Calculated properties

Within r²SCAN, ZrSnGe [Cmcm, #63] is found to have a conventional cell volume (Z = 4) of 251.9 Å³.
Ti3S5Se [R3] was studied in r²SCAN+D3(BJ)-ATM+SOC, where its volume of the conventional unit cell (hexagonal axes, Z = 3) equals 534.3 Å³.
spinel MgGa2O4 [Fd-3m, #227] was studied in r²SCAN, where its conventional cell volume equals 582.4 Å³, its number of formula units Z equals 8 and its volume per atom equals 10.40 Å³.
ordered HgS0.5Se0.25Te0.25 [P3m1, #156] was studied in Stillinger-Weber (force field), where its unit cell volume (8 atoms) equals 221.8 Å³.
Within SevenNet-0 (machine-learned potential), ScInSiGeO7 [P1] is found to have a volume of the conventional unit cell (Z = 1) of 139.2 Å³.
tetragonal AgTaO3 was studied in r²SCAN, where its cell volume V equals 121.9 Å³ and its number of atoms in the cell equals 10.
ordered Ge0.25Si0.75 [P3m1, #156] was studied in GGA-PBE, where its conventional cell volume equals 85.04 Å³, its number of atoms in the cell equals 4 and its volume per atom equals 21.26 Å³.
Within r²SCAN+rVV10, SrAs4 [P41212, #92] is found to have a unit cell volume (20 atoms) of 589.6 Å³.
HfPtSSe3 [Pm] was studied in BEEF-vdW, where its unit cell volume (Z = 1) equals 149.1 Å³ and its volume per atom equals 24.84 Å³.
Within r²SCAN, Sn4Zn4SeSTe6 [P-1, #2] is found to have a cell volume of 432.5 Å³ and a number of formula units Z of 1.
CaZn2P2 [P-3m1, #164] was studied in GGA-PBEsol, where its unit cell volume equals 92.15 Å³ and its number of atoms in the cell equals 5.
In7Te [Fm-3m] was studied in MACE-MPA-0 (machine-learned potential), where its conventional cell volume (32 atoms) equals 909.4 Å³.